| compound | space group | method | remark | result |
|---|---|---|---|---|
| PuCu₂Bi₂O₄S₂ | I4/mmm, No. 139 | r²SCAN | - | net magnetic moment 4.02 μB per formula unit |
| Zr2FeBiTe2 | P-4m2 | GGA-PBEsol | another spin order may be lower | magnetic moment 2.08 μB/formula unit |
| ScYB₄C₄ | P4/m, No. 83 | r²SCAN | - | magnetic moment 0.00 μB/formula unit |
| NbSc₂C₂Se | P3̄m1, No. 164 | r²SCAN | - | net magnetic moment 0.00 μB per formula unit |
| Ag3CdNiSe4 | P-43m | LDA | - | total spin moment per formula unit 0.39 μB |
| Pt₂FeMo | P4/mmm, No. 123 | AM05 | another spin order may be lower | net moment 3.32 μB per formula unit |
| Rb6Hg3F14 | P3 | r²SCAN | - | net magnetic moment 2.00 μB/formula unit |
| Mn₂RbAsS | Cmcm, No. 63 | r²SCAN+rVV10 | - | net moment per formula unit 0.00 μB |
| K2AuO2 | I4/mmm | r²SCAN | - | total magnetic moment 0.00 μB/formula unit |
| NaSi | C2/c, No. 15 | r²SCAN | - | total magnetic moment 0.00 μB per formula unit |
| Zr4CN3 | P63/mmc | r²SCAN | - | magnetic moment per formula unit 0.00 μB |
| NbVO₄ | I4₁/a, No. 88 | WC | - | magnetic moment 2.00 μB per formula unit |
| VCdO₃ | Cmmm, No. 65 | LDA+U | another spin order may be lower | magnetic moment per formula unit 1.0 μB |
| Al₃IrLu₂ | P6₃/mmc, No. 194 | r²SCAN | - | total magnetic moment 0.00 μB per formula unit |
| Th2RuSi3 | Imm2 | r²SCAN+rVV10 | - | total spin moment 0.00 μB per formula unit |
| Au₁₆RuY₁₅ | Fm3̄m, No. 225 | r²SCAN | - | net moment 0.00 μB/formula unit |
| CdMg₂F₆ | P4₂/mnm, No. 136 | GGA-PBEsol | - | net magnetic moment 0.00 μB/formula unit |
| spinel Cr₂ZnS₄ | - | HSEsol | - | magnetic moment 6.00 μB per formula unit |
| AlInNa₂S₄ | I4̄, No. 82 | r²SCAN | - | total magnetic moment per formula unit 0.00 μB |
| TaCaO₄ | P1̄, No. 2 | r²SCAN+rVV10 | - | total magnetic moment per formula unit 0.00 μB |
| TaO₂Cl | P2₁/m, No. 11 | r²SCAN+rVV10 | - | total magnetic moment per formula unit 0.00 μB |
| CrAl3 | I4/mmm | optB88-vdW | not the ground state | total spin moment per formula unit 2.08 μB |
| BiAg₂IF₄ | P4/mmm, No. 123 | HSE06 | - | magnetic moment 0.00 μB per formula unit |
| CuBaF₄ | Cmc2₁, No. 36 | r²SCAN | other calculations of this phase find no net moment | total magnetic moment 1.00 μB per formula unit |
| RbGe2Cl5 | Ama2 | r²SCAN+rVV10 | - | magnetic moment per formula unit 0.00 μB |
| Zr₂La₃N₆ | I4/mmm, No. 139 | r²SCAN | the magnetic order is undecided | total spin moment per formula unit 0.98 μB |
| Rh2WO6 | P42/mnm | HSEsol | - | total magnetic moment 0.00 μB per formula unit |
| Ti₄Sr₃BaO₁₂ | R3m, No. 160 | r²SCAN+rVV10 | - | total magnetic moment per formula unit 0.00 μB |
| RuTiCa₂O₆ | Pmm2, No. 25 | GGA-PBE | doubtful; another spin order may be lower | magnetic moment 0.69 μB per formula unit |
| Ge3Si3As | Pnma | r²SCAN | - | magnetic moment 0.00 μB per formula unit |
| Cs₂PoO₃ | P3̄, No. 147 | GGA-PBE | - | magnetic moment 0.00 μB/formula unit |
| InHg₅Ca₂ | Pmmn, No. 59 | r²SCAN | - | magnetic moment per formula unit 0.00 μB |